First-principles data

Compound	Space group	Functional	Result
tetragonal Cu9In2Ge	P4/mmm	PBEsol	cell volume V (12 atoms) 157.6 Å³
orthorhombic SnBi	Cmce	PBEsol	cell volume V 458.4 Å³; number of atoms in the cell 16
cubic Al4SbAs3	P-43m	GFN1-xTB (tight binding)	cell volume V 180.9 Å³; number of formula units Z 1
cubic Pr3InO	Pm-3m	MACE-MPA-0 (machine-learned potential)	cell volume V 127.0 Å³; number of atoms in the cell 5; volume per atom 25.40 Å³
tetragonal YZr2Al	P4/mmm	SevenNet-l3i5 (machine-learned potential)	cell volume V (4 atoms) 91.98 Å³
alpha-gadolinium dicarbide	-	PBE	cell volume V 87.60 Å³; number of atoms in the cell 6
rhombohedral LiNbS3	R3c	r2SCAN+D3(BJ)-ATM	cell volume V (hexagonal axes) 574.4 Å³; number of formula units Z 6
cubic Nb7Co	Pm-3	mBEEF	cell volume V 135.1 Å³; number of atoms in the cell 8